CsCd4N2As (P4/mmm) by PET-MAD-S 1.6 (machine-learned potential) => formation energy 0.21 eV/atom
Ni, at 600 K by DFT (r2SCAN) => third-order force as a percentage of the second-order force for classical thermal displacements 23, four-phonon scattering as a percentage of all scattering of heat-carrying phonons 29, coherences' conductivity κ_C as a percentage of total lattice thermal conductivity 1
intermetallic TaRh3 (#194), (0001) slab, 4.4 Å film by optB88-vdW => near-Fermi-level density of states (DOS, window half-width ≈ 0.2 eV) 1.099 states/eV per atom
TlNi2S3 (R-3m) by hybrid DFT (HSE06) => computed band gap 1.25 eV
bismuth platinum oxide Bi2Pt2O7 (#227), point defect Mn_Pt by r2SCAN with HSE06 band edges (remark: further charges may be stable) => E_ZPL (hole capture, initial charge -1) 1.19 eV
intermetallic FeNi2 (#71) by DFT (r2SCAN) => density of states at the Fermi energy 0.63 per eV per atom
palladium aluminum germanide Pd4Al3Ge (#146) by DFT (r2SCAN) => L* 80, a* 0.00, CIE 1976 b* coordinate 9, chroma in the CIE L*a*b* colour space 9
magnesium zirconium oxide MgZr4O9 (#12) by DFT (r2SCAN) => electronic contribution to the dielectric constant 4.47, ionic permittivity 13.3, index of refraction (n) 2.11, optical birefringence 0.133, normal-incidence reflectance below the band gap 0.128, electronic polarizability 21.1 Å³ per formula unit
magnesium vanadium oxide Mg3VO4 (#13) by r2SCAN+U => elastic modulus c11 352 GPa, elastic modulus c12 88.5 GPa, elastic modulus c13 84.5 GPa, elastic modulus c22 341 GPa, elastic modulus c23 84.4 GPa, elastic modulus c33 335 GPa
barium lanthanum scandium sulfide Ba3LaScS6 (#167), at 600 K by r2SCAN+rVV10 => frequency at 50% cumulative lattice thermal conductivity 37 cm^-1, frequency at 90% cumulative lattice thermal conductivity 126 cm^-1
ZrTiRh4Zn2 (P4/mmm) by DFT (r2SCAN) => electric field gradient V_zz at Zr 0.61 ×10²¹ V/m², zirconium electric field gradient (EFG) asymmetry parameter 0.00, magnitude of e²qQ/h at the Zr site 2.61 MHz, highest Zr NQR frequency 0.784 MHz, electric field gradient V_zz at Ti -0.26 ×10²¹ V/m², titanium electric field gradient (EFG) asymmetry parameter 0.00
potassium lanthanum thorium sulfide K3La2ThS6 (#12) by r2SCAN+rVV10 => electric field gradient V_zz at La 4.69 ×10²¹ V/m², lanthanum electric field gradient (EFG) asymmetry parameter 0.06, magnitude of e²qQ/h at the La site 23.4 MHz, highest La NQR frequency 5.01 MHz, electric field gradient V_zz at Th 11.9 ×10²¹ V/m², thorium electric field gradient (EFG) asymmetry parameter 0.38
ordered In0.75Al0.25N (#8), point defect V_Al by r2SCAN with HSE06 band edges (remark: further charges may be stable) => transition level ε(3+/+) measured from the VBM 0.53 eV, transition level ε(3+/+) measured down from the CBM 0.88 eV, transition level ε(+/−) measured from the VBM 1.35 eV, transition level ε(+/−) measured down from the CBM 0.06 eV
calcium zirconium selenide CaZrSe3 (#148) by DFT (r2SCAN) => net magnetic moment μ 0.00 μB per atom
intermetallic V2MoAu (#129), (1 0 1) slab, 9.0 Å film by DFT (r2SCAN) => near-Fermi-level density of states (DOS, window half-width ≈ 0.2 eV) 0.985 states/eV per atom
IrSeBr (#156) by r2SCAN+rVV10 => computed minimum vertical band gap in the presence of SOC 1.20 eV
lithium calcium lutetium fluoride LiCaLuF6 (#143) by hybrid DFT (HSE06) => computed band gap 10.31 eV
strontium calcium yttrium telluride Sr3Ca2YTe6 (#12) by r2SCAN+rVV10 => density of states at the Fermi energy 0.23 per eV per atom
Mn11ScGe11BO36 (#1) by hybrid DFT (HSE06) => computed band gap 2.77 eV
RbPu(AsO4)2 (#2) by DFT (r2SCAN) => formation energy -1.92 eV/atom
KSi2P3 (#15), point defect V_P, site 8f at 0.15 0.32 0.82 by r2SCAN with HSE06 band edges => transition level ε(+/0) measured from the VBM 0.74 eV, transition level ε(+/0) measured down from the CBM 0.94 eV, transition level ε(0/−) measured from the VBM 1.15 eV, transition level ε(0/−) measured down from the CBM 0.54 eV
barium phosphide BaP15 (#2) by hybrid DFT (HSE06) => computed band gap 0.00 eV
intermetallic La2Ir (#164) by PET-OMat-S (machine-learned potential) => formation energy -0.61 eV/atom
Cd3In2GaP3Se3 (#8), at 2 GPa by DFT (r2SCAN) => lowest zone-center optical phonon frequency (negative if imaginary) 42.11 cm^-1
In4AlN5 (Cm), neutral N vacancy (site 1 of 5), 30-atom cell by DFT (r2SCAN) => computed width of the largest electronic gap close to E_F 1.567 eV, computed energy gap between occupied and unoccupied states 0.000 eV
indium bismuth oxide InBiO4 (#65), -1.5% biaxial strain in the (001) plane by DFT (r2SCAN) => strain energy per atom 4.454 meV per atom, mean biaxial stress (tension positive) -3.607 GPa
Hf3TiO8 (P-1) by hybrid DFT (HSE06) => electronic contribution to the dielectric constant 4.66, index of refraction (n) 2.16, optical birefringence 0.090, normal-incidence reflectance below the band gap 0.135, electronic polarizability 17.5 Å³ per formula unit
Mg2NF (#141) by DFT (r2SCAN) => modulus of rigidity (G) 79 GPa, E-modulus 192 GPa
intermetallic TiPd9Al2 (#123) by DFT (r2SCAN) => worst-axis ρ_0λ 20.7 ×10⁻¹⁶ Ω m²
Rh2O3(II)-type Ga2O3 by hybrid DFT (HSE06) => electronic contribution to the dielectric constant 4.02, index of refraction (n) 2.01, optical birefringence 0.011, normal-incidence reflectance below the band gap 0.112, electronic polarizability 5.62 Å³ per formula unit [observed: Ga2O3 (β, C2/m): electronic permittivity = 3.6, refractive index = 1.9 (approximate, near infrared)]
intermetallic La6Ru2Rh (#12) by DFT (r2SCAN) => formation energy -0.39 eV/atom
Y4GaO6(AsO4) (#9) by DFT (r2SCAN) => net magnetic moment μ 0.00 μB per atom